Simulation summary

Task: estimate the r2SCAN+D3(BJ) result for Te4 Ti1 Zr1 in P2/m (under +3.6% shear between [010] and [100]).
Answer: lowest optical phonon at the zone centre (negative if imaginary) 76.27 cm⁻¹

Task: estimate the DFT (PBEsol) result for P1 Pd1 Y1 in P63/mmc.
Answer: lowest optical phonon at the zone centre (negative if imaginary) 53.67 cm⁻¹

Q: What does MACE-MPA-0 (machine-learned potential) give for Bi5 O12 Ti2 in C2/m?
A: The lowest optical phonon at the zone centre (negative if imaginary) is -40.29 cm⁻¹.

Q: What does DFT (PBEsol) give for Ge1 Si1 Ta2 in Cmmm?
A: The lowest optical phonon at the zone centre (negative if imaginary) is -91.94 cm⁻¹.

Q: What does HSE06 hybrid DFT give for γ'-MoC in P63/mmc (at 8 GPa)?
A: The lowest optical phonon at the zone centre (negative if imaginary) is 160.9 cm⁻¹.

Task: estimate the LDA+SOC result for calcium peroxide in Cmcm (with the lattice vectors of SrO2).
Answer: lowest optical phonon at the zone centre (negative if imaginary) 58.75 cm⁻¹

Q: What does PET-MAD-S 1.6 (machine-learned potential) give for In1 V2 in I4/mmm (ε_biax = -3% in the (001) plane, all other strains zero)?
A: The lowest optical phonon at the zone centre (negative if imaginary) is 188.0 cm⁻¹.

Task: estimate the r2SCAN meta-GGA result for Zr8Pt2AgAu in I4/mmm.
Answer: lowest optical phonon at the zone centre (negative if imaginary) 36.25 cm⁻¹

Q: What does r2SCAN meta-GGA give for Be1 Te4 Zn3 in P-43m (under biaxial strain of -0.75% in the (111) plane)?
A: The lowest optical phonon at the zone centre (negative if imaginary) is 59.23 cm⁻¹, the mean electronic relative permittivity is 7.587, the long-wavelength refractive index (mean over directions) is 2.754 and the birefringence (extraordinary less ordinary index) is 0.015.

Q: What does DFT (PBEsol) give for Al2 As3 Bi3 In4 in P3m1?
A: The lowest optical phonon at the zone centre (negative if imaginary) is 15.43 cm⁻¹.

Q: What does DFT-LDA give for As2 Ge2 Te5 in P-3m1?
A: The lowest optical phonon at the zone centre (negative if imaginary) is -35.29 cm⁻¹.

Task: estimate the r2SCAN meta-GGA result for Ca2Pd3Si in R-3m (+2% biaxial strain in the (11-20) plane).
Answer: lowest optical phonon at the zone centre (negative if imaginary) 79.61 cm⁻¹

Task: estimate the SevenNet-0 (machine-learned potential) result for GaAl3P2Bi2 in R3m.
Answer: lowest optical phonon at the zone centre (negative if imaginary) 32.15 cm⁻¹

Task: estimate the r2SCAN meta-GGA result for Lu2ZrIn in P4/mmm.
Answer: lowest optical phonon at the zone centre (negative if imaginary) 81.43 cm⁻¹

Task: estimate the HSE06 hybrid DFT result for Ge2 H3 Na1 O5 in P1.
Answer: lowest optical phonon at the zone centre (negative if imaginary) 41.38 cm⁻¹

Q: What does DFT (PBEsol) give for MgCd3Te4 in P3m1?
A: The lowest optical phonon at the zone centre (negative if imaginary) is 23.28 cm⁻¹.

Q: What does DFT (PBEsol) give for In3AlSb4 in P-43m?
A: The lowest optical phonon at the zone centre (negative if imaginary) is 35.74 cm⁻¹, the mean lattice thermal conductivity at 300 K is 10.87 W/(m K) and the mean lattice thermal conductivity at 300 K with a single isotope of each element is 10.93 W/(m K).

Q: What does r2SCAN+D3(BJ) give for Ga1 In3 Se2 Te2 in R3m (under +1.5% shear between [1-100] and [11-20])?
A: The lowest optical phonon at the zone centre (negative if imaginary) is 17.15 cm⁻¹.

Q: What does DFT (PBEsol) give for InAl4PAs4 in R3m (+1.5% uniaxial strain along [0001], other dimensions held)?
A: The lowest optical phonon at the zone centre (negative if imaginary) is 40.67 cm⁻¹.

Task: estimate the DFT (PBEsol) result for Ag5 Ba2 S6 Y1 in C2/m (ε_biax = +1% in the (010) plane, all other strains zero).
Answer: lowest optical phonon at the zone centre (negative if imaginary) 35.75 cm⁻¹, mean electronic relative permittivity 7.651 and long-wavelength refractive index (mean over directions) 2.766

Q: What does DFT (PBEsol) give for In5 Y1 Zn1 in P4/mmm?
A: The lowest optical phonon at the zone centre (negative if imaginary) is 57.46 cm⁻¹, the resistivity from phonons at 300 K (in the basal plane) is 20.01 μΩ cm, the resistivity from phonons at 300 K (along c) is 20.32 μΩ cm, the electron-phonon coupling constant λ is 0.611 and the electrons' mean free path at 300 K is 7.094 nm.

Task: estimate the DFT (PBEsol) result for Cu2O3 in Fdd2.
Answer: lowest optical phonon at the zone centre (negative if imaginary) 144.8 cm⁻¹, mean lattice thermal conductivity at 300 K 21.78 W/(m K) and mean lattice thermal conductivity at 300 K with a single isotope of each element 22.25 W/(m K)

Task: estimate the r2SCAN meta-GGA result for C2 Ge1 Si1 in R3m.
Answer: lowest optical phonon at the zone centre (negative if imaginary) 176.9 cm⁻¹, mean lattice thermal conductivity at 300 K 195.3 W/(m K), lattice thermal conductivity across the c axis at 300 K 223.2 W/(m K), lattice thermal conductivity along the c axis at 300 K 139.6 W/(m K) and mean lattice thermal conductivity at 300 K with a single isotope of each element 256.0 W/(m K)

Task: estimate the DFT (PBEsol) result for Al2 As1 Ga3 Sb4 in Imm2 (uniaxial [010] strain of -0.75%).
Answer: lowest optical phonon at the zone centre (negative if imaginary) 44.03 cm⁻¹